Computed values

When La3Si6N11 (space group P4bm) is calculated with r2SCAN, the unit cell volume is 504.4 Å³, the number of atoms in the cell is 40 and the volume per atom is 12.61 Å³.
When TaPd (space group P4/nmm) is calculated with EAM (force field) (remark: doubtful: it relaxed to a cell whose proportions differ from the given one's by over 8%), the unit cell volume is 68.57 Å³ and the number of formula units Z is 2.
When TlInRe$_{2}$O$_{8}$ (space group P$\bar{3}$m1) is calculated with r2SCAN, the volume of the unit cell (12 atoms) is 271.1 Å³ and the volume per atom is 22.59 Å³.
We ran HSE06 on In$_{4}$AlPSb$_{4}$ (space group R3m) and found that its conventional cell volume (hexagonal axes) is 957.8 Å³ and its number of formula units Z is 3.
When Lu$_{5}$YN$_{4}$ (space group R$\bar{3}$m) is calculated with r2SCAN, the volume of the unit cell (hexagonal axes, 30 atoms) is 502.2 Å³.
We ran PBEsol on NaAgO (space group F$\bar{4}$3m) and found that its unit-cell volume is 174.9 Å³ and its number of atoms in the cell is 12.
We ran LAK on LaMo$_{2}$B$_{2}$N (space group I4/mmm) and found that its conventional cell volume is 169.0 Å³ and its number of formula units Z is 2.
We ran AM05 on MgY$_{3}$C (space group Pm$\bar{3}$m) and found that its unit cell volume is 120.4 Å³ and its number of atoms in the cell is 5.
When orthorhombic zinc germanium dinitride (space group Pna2$_{1}$) is calculated with PET-OMAD-S (machine-learned potential), the cell volume V (Z = 4) is 181.1 Å³.
We ran r2SCAN+U on SnVO$_{4}$ (space group P$\bar{1}$) and found that its volume of the conventional unit cell (12 atoms) is 129.8 Å³ and its volume per atom is 10.82 Å³.
When anatase TiO2 (space group I41/amd) is calculated with r2SCAN, the volume of the conventional unit cell is 136.8 Å³ and the number of formula units Z is 4.
When LiScNiSi (space group F$\bar{4}$3m) is calculated with HSE06, the cell volume V (Z = 4) is 209.3 Å³.
We ran r2SCAN on HfTi$_{3}$N$_{2}$ (space group Amm2) and found that its cell volume is 156.6 Å³ and its number of atoms in the cell is 12.
We ran r2SCAN on MnCo3Al4 (space group R-3m) and found that its volume of the unit cell (hexagonal axes, Z = 3) is 290.2 Å³ and its volume per atom is 12.09 Å³.
We ran LDA on B2NAs (space group P-6m2) and found that its cell volume V is 56.51 Å³ and its number of formula units Z is 1.
We ran PET-OMat-S (machine-learned potential) on Pb5S4Te (space group R-3m) and found that its unit cell volume (hexagonal axes) is 858.4 Å³ and its number of atoms in the cell is 30.
We ran CHGNet 0.3.0 (machine-learned potential) on Zr$_{3}$Co$_{2}$Ga$_{3}$ (space group P$\bar{6}$2m) and found that its conventional cell volume (8 atoms) is 138.4 Å³ and its volume per atom is 17.30 Å³.
When antifluorite Mg2Ge (space group Fm-3m) is calculated with LDA, the cell volume is 250.7 Å³, the number of formula units Z is 4 and the volume per atom is 20.89 Å³.
When Fe$_{5}$Al$_{2}$C$_{3}$ (space group R$\bar{3}$m) is calculated with r2SCAN, the conventional cell volume (hexagonal axes, Z = 3) is 305.1 Å³.
When anduoite (ruthenium diarsenide) is calculated with PBE0, the unit-cell volume is 99.12 Å³ and the number of atoms in the cell is 6.
When HgBe3Te4 (space group P-4m2) is calculated with r2SCAN+rVV10, the cell volume V (Z = 2) is 402.9 Å³.
We ran r2SCAN on Zr$_{2}$TiNi$_{2}$Pd$_{2}$As$_{4}$ (space group Pm) and found that its volume of the unit cell (11 atoms) is 182.7 Å³ and its volume per atom is 16.61 Å³.
When BSe (space group P-3m1) is calculated with r2SCAN+rVV10, the unit cell volume (Z = 2) is 65.90 Å³.
When dipotassium cyanamide (space group C2/m) is calculated with HSE06+D3, the unit cell volume is 172.2 Å³ and the number of formula units Z is 2.
We ran r2SCAN on Zn$_{3}$PtSn$_{8}$ (space group Pm$\bar{3}$m) and found that its unit cell volume (Z = 1) is 291.4 Å³.
We ran r2SCAN on Cs$_{4}$RbPu$_{3}$O$_{12}$ (space group I4/mmm) and found that its cell volume (Z = 2) is 721.6 Å³.
We ran r2SCAN on PdCdSb (space group F$\bar{4}$3m) and found that its unit-cell volume (12 atoms) is 262.7 Å³.
When Cu$_{2}$SiTe$_{2}$S (space group Cmc2$_{1}$) is calculated with r2SCAN, the volume of the conventional unit cell is 547.2 Å³ and the number of formula units Z is 4.
When Ni$_{2}$CoCuSn$_{4}$ (space group P$\bar{3}$m1) is calculated with HSE06, the cell volume V (Z = 1) is 138.0 Å³ and the volume per atom is 17.25 Å³.
When Bi3SBr3 (space group P21/m) is calculated with r2SCAN+rVV10, the cell volume V (14 atoms) is 475.4 Å³.
We ran PET-OMat-S (machine-learned potential) on SrLi$_{2}$Se$_{2}$ (space group C2/c) and found that its unit cell volume (Z = 4) is 501.7 Å³.
When Sr$_{2}$LaMn$_{2}$O$_{7}$ (space group I4mm) is calculated with r2SCAN, the unit-cell volume (Z = 2) is 298.8 Å³.